[DFT-HSE06] MgBe3Se4 (#215): volume of the conventional unit cell (8 atoms) = 153.6 Å³
[DFT-PBEsol] KNbS3 (#38): cell volume = 230.2 Å³, number of formula units Z = 2